Computed values

* In2AlGaSe4 [P1], -1.6% biaxial strain in the (001) plane: GGA-PBEsol strain energy 2.814 meV per atom, average in-plane stress (tensile positive) -1.136 GPa
* MoPAs [Cmc2_1], -0.75% biaxial strain in the (001) plane: MACE-MPA-0 (machine-learned potential) strain energy 1.458 meV per atom, average in-plane stress (tensile positive) -2.024 GPa
* Mg2HgZnTe4 [Pmm2], +0.8% biaxial strain in the (100) plane: DFT-LDA strain energy 0.948 meV per atom, average in-plane stress (tensile positive) 0.607 GPa
* L12 Fe3Pt, +1% biaxial strain in the (111) plane: MACE-MPA-0 (machine-learned potential) strain energy 2.478 meV per atom, average in-plane stress (tensile positive) 2.976 GPa
* AlN [Fm-3m], +1.5% uniaxial strain along [001], other dimensions held: CHGNet 0.3.0+D3(BJ) (machine-learned potential) strain energy 2.222 meV per atom, σ (uniaxial, tension positive) 5.141 GPa
* Sn6STe5 [P-3m1], -3% biaxial strain in the (10-10) plane: HSE strain energy 15.23 meV per atom, average in-plane stress (tensile positive) -2.422 GPa
* Pb5Se4Te [R-3m], +2% biaxial strain in the (0001) plane, other dimensions held: SevenNet-0 (machine-learned potential) strain energy 6.595 meV per atom, average in-plane stress (tensile positive) 1.690 GPa
* Al4P3As [P-4m2], +2% biaxial strain in the (001) plane, other dimensions held: GFN1-xTB (tight binding) strain energy 7.825 meV per atom, average in-plane stress (tensile positive) 2.701 GPa